With HSE06, of the electrons alone, at long wavelengths, we obtain for NaLuO₂ (R3̄m) a refractive index anisotropy (Δn) of 0.183 and a refractive index (RI) of 1.800.
Calculations on LiAl₂Ti₂NbO₁₀ (Amm2) with r²SCAN, of the electrons alone, at long wavelengths yield a refractive index anisotropy (Δn) of 0.108 and a refractive index (RI) of 2.041.
With r²SCAN, of the electrons alone, at long wavelengths, we obtain for Ac₂Be₂O₅ (C2/c) a refractive index anisotropy (Δn) of 0.040 and a refractive index (RI) of 2.005.
In experiments on YFeO3 (Pnma), the size of the birefringence is 0.034 (single crystal, n_a - n_b, light along c, wavelengths 1100-1800 nm; later compensator data somewhat smaller, polarization rotation spectrum). With HSE06, on the structure from r²SCAN+U, of the electrons alone, at long wavelengths, we obtain for YFeO3 (R3c) a refractive index anisotropy (Δn) of 0.071 and a refractive index (RI) of 2.204.
With PBE0, of the electrons alone, at long wavelengths, we obtain for LuZnF5 (C2/c) a refractive index anisotropy (Δn) of 0.013 and a refractive index (RI) of 1.461.
With r²SCAN, of the electrons alone, at long wavelengths, we obtain for ZnIn₆SiAs₂Se₉ (P3m1) a refractive index anisotropy (Δn) of 0.038 and a refractive index (RI) of 2.555.
In the lab, HfO2 (phase not stated) shows a refractive index of 2.122 (at 589 nm). Calculations on tetragonal hafnium oxide with r²SCAN, of the electrons alone, at long wavelengths yield a refractive index anisotropy (Δn) of 0.109 and a refractive index (RI) of 2.175.
Calculations on HfSi₂O₆ (C2) with r²SCAN, of the electrons alone, at long wavelengths yield a refractive index anisotropy (Δn) of 0.071 and a refractive index (RI) of 1.602.
With r²SCAN, of the electrons alone, at long wavelengths, we obtain for LaAuO₃ (Pbcm) a refractive index anisotropy (Δn) of 0.449 and a refractive index (RI) of 2.293.
Measurements on YAlO3 (Pnma) find a size of the birefringence of 0.017 (single crystal, at 589 nm) and a refractive index of 1.97 (mean index). With r²SCAN, of the electrons alone, at long wavelengths, we obtain for orthorhombic yttrium orthoaluminate a refractive index anisotropy (Δn) of 0.032 and a refractive index (RI) of 1.961.